Simulation summary

- trigonal Al3 As1 Sb2 (#156), at 0.5 GPa: r2SCAN meta-GGA ΔV/V_0 -0.813 %
- rhombohedral S4 Te1 Zn5 (#160), at 3 GPa: HSE06 hybrid DFT ΔV/V_0 -4.029 %
- 8H-silicon carbide, at 2 GPa: r2SCAN meta-GGA ΔV/V_0 -0.861 %
- tetragonal Pd9AgBi2 intermetallic (#123), at 6 GPa: r2SCAN meta-GGA ΔV/V_0 -3.617 %
- trigonal strontium bismuth oxide SrBi2O6 (#162), at 6 GPa: r2SCAN meta-GGA ΔV/V_0 -6.772 %
- tetragonal Bi1 La2 O2 P1 Pd2 (#99), at 5 GPa: r2SCAN meta-GGA ΔV/V_0 -5.690 %
- rhombohedral As3 Ga5 N2 (#160), at 3 GPa: r2SCAN meta-GGA ΔV/V_0 -3.021 %